Computed values

Ca3P2 (space group Ia-3)
functional: r2SCAN+rVV10
vib. entropy (50 K): 10.5 J/(mol K)
vib. entropy (100 K): 42.0 J/(mol K)
vib. entropy (200 K): 103.5 J/(mol K)
vib. entropy (298 K): 147.5 J/(mol K)
vib. entropy (600 K): 231.0 J/(mol K)
vib. entropy (1000 K): 294.0 J/(mol K)
observed: Ca3P2 (phase not stated): standard entropy = 123.9 J/(mol K) (298 K)

double perovskite LiO6OsPr2
functional: r2SCAN
vib. entropy (50 K): 16 J/(mol K)
vib. entropy (100 K): 55 J/(mol K)
vib. entropy (200 K): 139 J/(mol K)
vib. entropy (298 K): 210 J/(mol K)
vib. entropy (600 K): 363 J/(mol K)
vib. entropy (1000 K): 485 J/(mol K)

CaNi2Si (space group P63/mmc)
functional: r2SCAN
vib. entropy (50 K): 7.6 J/(mol K)
vib. entropy (100 K): 33.2 J/(mol K)
vib. entropy (200 K): 81.2 J/(mol K)
vib. entropy (298 K): 115.6 J/(mol K)
vib. entropy (600 K): 182.0 J/(mol K)
vib. entropy (1000 K): 232.0 J/(mol K)

Sc2Se3 (space group C2/m)
functional: r2SCAN
vib. entropy (50 K): 15.5 J/(mol K)
vib. entropy (100 K): 55.5 J/(mol K)
vib. entropy (200 K): 122.5 J/(mol K)
vib. entropy (298 K): 168.0 J/(mol K)
vib. entropy (600 K): 252.5 J/(mol K)
vib. entropy (1000 K): 316.0 J/(mol K)

IrS8Sn3 (space group C2/m)
functional: r2SCAN+rVV10
vib. entropy (50 K): 37 J/(mol K)
vib. entropy (100 K): 104 J/(mol K)
vib. entropy (200 K): 241 J/(mol K)
vib. entropy (298 K): 343 J/(mol K)
vib. entropy (600 K): 540 J/(mol K)
vib. entropy (1000 K): 691 J/(mol K)

KScHBP2O9 (space group P-1)
functional: r2SCAN
vib. entropy (50 K): 15 J/(mol K)
vib. entropy (100 K): 57 J/(mol K)
vib. entropy (200 K): 147 J/(mol K)
vib. entropy (298 K): 225 J/(mol K)
vib. entropy (600 K): 414 J/(mol K)
vib. entropy (1000 K): 582 J/(mol K)

Ag6F12Hf (space group R-3)
functional: r2SCAN
vib. entropy (50 K): 116 J/(mol K)
vib. entropy (100 K): 281 J/(mol K)
vib. entropy (200 K): 526 J/(mol K)
vib. entropy (298 K): 694 J/(mol K)
vib. entropy (600 K): 1009 J/(mol K)
vib. entropy (1000 K): 1248 J/(mol K)

ScIn(BO3)2 (space group R-3)
functional: r2SCAN
vib. entropy (50 K): 5 J/(mol K)
vib. entropy (100 K): 28 J/(mol K)
vib. entropy (200 K): 88 J/(mol K)
vib. entropy (298 K): 143 J/(mol K)
vib. entropy (600 K): 273 J/(mol K)
vib. entropy (1000 K): 387 J/(mol K)

HgZn3S4 (space group P-43m)
functional: r2SCAN
vib. entropy (50 K): 39.2 J/(mol K)
vib. entropy (100 K): 96.0 J/(mol K)
vib. entropy (200 K): 192.8 J/(mol K)
vib. entropy (298 K): 262.4 J/(mol K)
vib. entropy (600 K): 395.2 J/(mol K)
vib. entropy (1000 K): 496.0 J/(mol K)

Ba2F10Ni3 (space group C2/m)
functional: r2SCAN+U
vib. entropy (50 K): 33 J/(mol K)
vib. entropy (100 K): 114 J/(mol K)
vib. entropy (200 K): 272 J/(mol K)
vib. entropy (298 K): 394 J/(mol K)
vib. entropy (600 K): 638 J/(mol K)
vib. entropy (1000 K): 824 J/(mol K)

MgNi2Sb2Zr (space group I-42d)
functional: r2SCAN
vib. entropy (50 K): 12.0 J/(mol K)
vib. entropy (100 K): 53.4 J/(mol K)
vib. entropy (200 K): 130.2 J/(mol K)
vib. entropy (298 K): 184.2 J/(mol K)
vib. entropy (600 K): 285.6 J/(mol K)
vib. entropy (1000 K): 361.2 J/(mol K)

FHOZn (space group Pnma)
functional: r2SCAN
vib. entropy (50 K): 4.8 J/(mol K)
vib. entropy (100 K): 18.4 J/(mol K)
vib. entropy (200 K): 48.8 J/(mol K)
vib. entropy (298 K): 74.4 J/(mol K)
vib. entropy (600 K): 128.8 J/(mol K)
vib. entropy (1000 K): 173.2 J/(mol K)

full-Heusler AlFe2Ta (space group Fm-3m)
functional: r2SCAN
vib. entropy (50 K): 3.2 J/(mol K)
vib. entropy (100 K): 18.8 J/(mol K)
vib. entropy (200 K): 58.8 J/(mol K)
vib. entropy (298 K): 91.2 J/(mol K)
vib. entropy (600 K): 156.0 J/(mol K)
vib. entropy (1000 K): 206.0 J/(mol K)

Ba2ClCuO2 (space group R-3m)
functional: r2SCAN
vib. entropy (50 K): 31.2 J/(mol K)
vib. entropy (100 K): 81.0 J/(mol K)
vib. entropy (200 K): 155.4 J/(mol K)
vib. entropy (298 K): 207.0 J/(mol K)
vib. entropy (600 K): 304.8 J/(mol K)
vib. entropy (1000 K): 379.8 J/(mol K)

O24P6Ti3W (space group R3)
functional: r2SCAN
vib. entropy (50 K): 37 J/(mol K)
vib. entropy (100 K): 133 J/(mol K)
vib. entropy (200 K): 343 J/(mol K)
vib. entropy (298 K): 534 J/(mol K)
vib. entropy (600 K): 979 J/(mol K)
vib. entropy (1000 K): 1370 J/(mol K)

Ca2MnNiO6 (space group P312)
functional: r2SCAN+U
vib. entropy (50 K): 7 J/(mol K)
vib. entropy (100 K): 32 J/(mol K)
vib. entropy (200 K): 100 J/(mol K)
vib. entropy (298 K): 165 J/(mol K)
vib. entropy (600 K): 312 J/(mol K)
vib. entropy (1000 K): 433 J/(mol K)